Simulation summary

- PaP2S6 (R-3): DFT (r2SCAN) (remark: the magnetic order is undecided) total magnetization 1.00 μB per formula unit
- Cd2Nb2O7 (Fd-3m): r²SCANh total magnetization 0.00 μB per formula unit
- B1 magnesium sulfide: r²SCAN+rVV10 total magnetization 0.00 μB per formula unit
- CsCrF4 (P4/mmm): r²SCAN+U total magnetization 0.00 μB per formula unit
- CoAuC2 (Amm2): DFT (LDA) (remark: another spin order may be lower) total magnetization 1.62 μB per formula unit
- KTlPb2S3 (C2/m): r²SCAN+rVV10 total magnetization 0.00 μB per formula unit
- Ba5Ga2 (#72): DFT (r2SCAN) total magnetization 0.01 μB per formula unit
- ZrCrSb (#62): HISS total magnetization 0.00 μB per formula unit
- BaCd4Al12Se9S12 (#42): r²SCAN+rVV10 total magnetization 0.00 μB per formula unit
- Ti2Rh5Co2Al5 (#99): DFT-PBEsol total magnetization 0.34 μB per formula unit
- KPd4F12 (Im-3): DFT (r2SCAN) total magnetization 0.00 μB per formula unit
- LiPd3H4 (#55): DFT-PBEsol total magnetization 0.00 μB per formula unit